First-principles data

We ran r²SCAN on tetragonal PuCu2ErO2S2 in P4mm and found that its total magnetic moment without the 4f contribution is 5 μB per formula unit and its magnetisation excluding the 4f contribution is 0.48 T.
We ran r²SCAN on tetragonal MnNd2BaS5 in I4/mcm and found that its total magnetic moment without the 4f contribution is 0.00 μB per formula unit.
When rhombohedral PaEr3Tl3S8 in R-3m is calculated with r2SCAN+rVV10, the total magnetic moment without the 4f contribution is 0.00 μB per formula unit.
We ran r²SCAN on tetragonal Al2Ho3 in P4_2/mnm and found that its total magnetic moment without the 4f contribution is 0.00 μB per formula unit.
We ran r²SCAN on Tb3Co2Ge4 in C2/m and found that its total magnetic moment without the 4f contribution is 0.00 μB per formula unit.
When quadruple perovskite PrCu3Mn4O12 in Im-3 is calculated with r2SCAN+U (remark: 4f levels left out), the total magnetic moment without the 4f contribution is 10.00 μB per formula unit, the magnetisation excluding the 4f contribution is 0.60 T and the percent spin polarization at the Fermi level excluding 4f moments is 100.